Calculations on FeNaFr<sub>2</sub>Cl<sub>6</sub> (Fm-3m) with HSE06 hybrid DFT (remark: another spin order may be lower) yield a net magnetic moment of 5.0 μB/formula unit.
Calculations on ZnCuLuAs<sub>2</sub> (P3m1) with r2SCAN meta-GGA yield a magnetic moment of 0.00 μB per formula unit.
With HSE06 hybrid DFT, we obtain for Ta<sub>2</sub>MgN<sub>4</sub> (Cmcm) a total spin moment of 0.00 μB per formula unit.
With DFT (PBEsol), we obtain for Pb<sub>2</sub>MnPtO<sub>6</sub> (R-3) (remark: another spin order may be lower) a total spin moment of 3.01 μB per formula unit.